First-principles data

When Ge₃Si [No. 115] is calculated with DFT (r2SCAN), the volume of the conventional unit cell is 88.66 Å³ and the number of formula units Z is 1.
When FeSi [No. 221] is calculated with DFT (r2SCAN), the volume of the conventional unit cell is 20.30 Å³ and the number of atoms in the cell is 2.
We ran hybrid DFT (HSE06) on CuAu-ordered AlInAs₂ and found that its volume of the conventional unit cell is 102.0 Å³ and its number of formula units Z is 1.
We ran vdW-DF3-opt1 on Sr2ZnGa3Al4 [P-4m2] and found that its volume of the conventional unit cell (Z = 1) is 205.5 Å³.
We ran DFT (PBEsol) on HfTi3O8 [C2/m] and found that its volume of the conventional unit cell is 260.3 Å³ and its number of formula units Z is 2.
When AgLaPt [P4/nmm] is calculated with DFT (r2SCAN), the volume of the conventional unit cell is 136.5 Å³ and the number of atoms in the cell is 6.
We ran DFT (r2SCAN) on In₃Pd₄Y₂ [No. 64] and found that its volume of the conventional unit cell (36 atoms) is 732.2 Å³.
When TcSb [No. 194] is calculated with DFT (r2SCAN), the volume of the conventional unit cell is 80.04 Å³, the number of formula units Z is 2 and the volume per atom is 20.01 Å³.
When PdCaTeO₆ [No. 163] is calculated with r²SCANh, the volume of the conventional unit cell is 230.6 Å³ and the number of atoms in the cell is 18.
When Ca₉H₁₈TeO₁₇ [No. 8] is calculated with r²SCAN+rVV10, the volume of the conventional unit cell (Z = 2) is 1065 Å³.
We ran optB86b-vdW on Sn₄PbS₅ [No. 139] and found that its volume of the conventional unit cell is 494.5 Å³, its number of formula units Z is 2 and its volume per atom is 24.72 Å³.
We ran PET-OMat-S (machine-learned potential) on Ag₂YB₂C [No. 139] and found that its volume of the conventional unit cell is 165.8 Å³ and its number of atoms in the cell is 12.
When In₂Cu₄Sr [No. 140] is calculated with DFT (r2SCAN), the volume of the conventional unit cell is 519.1 Å³, the number of atoms in the cell is 28 and the volume per atom is 18.54 Å³.
When SnS₂ [No. 122] is calculated with PBE+D3(BJ), the volume of the conventional unit cell is 316.1 Å³ and the number of atoms in the cell is 12.
We ran DFT (PBEsol) on C15 Cr₂Zr [No. 227] and found that its volume of the conventional unit cell is 350.4 Å³ and its number of atoms in the cell is 24.
When IrPb₂F₈ [No. 12] is calculated with DFT (r2SCAN), the volume of the conventional unit cell is 359.0 Å³, the number of atoms in the cell is 22 and the volume per atom is 16.32 Å³.
We ran r²SCAN+rVV10 on C13H16F3NO [P-1] and found that its volume of the conventional unit cell is 623.6 Å³ and its number of atoms in the cell is 68.
When Sc8Si2N2Se3S [C2/m] is calculated with DFT (PBEsol), the volume of the conventional unit cell (32 atoms) is 551.1 Å³.
When Rb3AgMg4(PO4)4·4H2O [P1] is calculated with DFT (r2SCAN), the volume of the conventional unit cell (40 atoms) is 453.6 Å³.
When WHfN₂ [No. 164] is calculated with rev-vdW-DF2, the volume of the conventional unit cell is 43.18 Å³ and the number of formula units Z is 1.
When Ga₅PbP₄ [No. 160] is calculated with SevenNet-0 (machine-learned potential), the volume of the conventional unit cell (hexagonal axes, 30 atoms) is 679.5 Å³ and the volume per atom is 22.65 Å³.
When B2 KI is calculated with DFT (PBE), the volume of the conventional unit cell (2 atoms) is 82.00 Å³.
When ZrBi₂SnO₆ [No. 146] is calculated with DFT (r2SCAN), the volume of the conventional unit cell (hexagonal axes) is 455.6 Å³ and the number of atoms in the cell is 30.
When Al₂Ru₅Nb₂Ti [No. 123] is calculated with DFT-LDA, the volume of the conventional unit cell (Z = 1) is 140.7 Å³.
We ran DFT (PBE) on Ru₄V₂HoGe₂ [No. 123] and found that its volume of the conventional unit cell is 143.7 Å³ and its number of atoms in the cell is 9.
We ran DFT (r2SCAN) on zinc blende CdSe and found that its volume of the conventional unit cell (Z = 4) is 231.3 Å³.
When Ti3PdZn2 [P4mm] is calculated with r²SCAN+rVV10, the volume of the conventional unit cell (Z = 1) is 91.68 Å³.
We ran DFT (PBE) on Si₂COS [No. 9] and found that its volume of the conventional unit cell (Z = 4) is 323.1 Å³ and its volume per atom is 16.15 Å³.
We ran PET-OMat-S (machine-learned potential) on CuAu-I-type GaSb₀.₅As₀.₅ and found that its volume of the conventional unit cell is 107.5 Å³, its number of atoms in the cell is 4 and its volume per atom is 26.87 Å³.
When MoWCrO₉ [No. 10] is calculated with PET-MAD-S 1.6 (machine-learned potential), the volume of the conventional unit cell (12 atoms) is 170.1 Å³.
When TcKPO₅ [No. 5] is calculated with hybrid DFT (HSE06), the volume of the conventional unit cell is 421.8 Å³ and the number of atoms in the cell is 32.
When GeO₂ [No. 141] is calculated with hybrid DFT (HSE06), the volume of the conventional unit cell is 123.7 Å³ and the number of atoms in the cell is 12.